{"compound": "ZnPt2AuO6", "space_group": "Cmmm", "method": "r2SCAN", "unscreened plasma energy of free electrons [eV]": 2.43, "least unscreened plasma energy over polarisations [eV]": 1.27, "lowest plasmon [eV]": 1.11, "width of clear window above plasmon [eV]": 1.13, "sunlight absorbed by an opaque piece [%]": 72, "daylight through a 10 nm film [%]": 69}
{"compound": "Ba6Zn5In", "space_group": "Cmmm", "method": "r2SCAN", "daylight through a 10 nm film [%]": 33, "width of hyperbolic range [eV]": 0.00, "mean interband ε2 from 800 to 2500 nm": 27}